Computed values

BaNiC₂O₆ [No. 12] | PBE+U | unit cell volume 249.2 Å³ | number of atoms in the cell 20 | volume per atom 12.46 Å³
NaLiCdO₂ [No. 156] | r²SCAN | unit cell volume (Z = 1) 61.78 Å³
MnPdCuGe2 [I-4m2] | HSE06 | unit cell volume (10 atoms) 163.2 Å³
Sc3Ni [Cmcm] | PBEsol | unit cell volume (Z = 4) 318.2 Å³ | volume per atom 19.89 Å³
AcSCl [F-43m] | BEEF-vdW | unit cell volume (12 atoms) 357.3 Å³
C2H2N2O [Pnma] | rVV10 (remark: doubtful: it relaxed to a cell whose proportions differ from the given one's by over 8%) | unit cell volume (Z = 4) 300.0 Å³
Ba₂TlPCl₂ [No. 187] | PBEsol | unit cell volume (6 atoms) 200.9 Å³
Ag₇Cd [No. 225] | SevenNet-0 (machine-learned potential) | unit cell volume 588.7 Å³ | number of atoms in the cell 32